Calculated properties

We ran r2SCAN+U on CuLu2O4 [I4/mmm, no. 139] and found that its stabilisation energy of spiral magnetic order with respect to the lowest-energy collinear order is 0.0 meV per magnetic atom, its fraction of the spin-twist energy cost canceled by competing exchange interactions is 20 %, its departure from collinearity between the closest mutually rotated neighbouring moments in the spiral is 0.00 deg and its spin-spiral rotation angle per unit length is 0 ° per nm.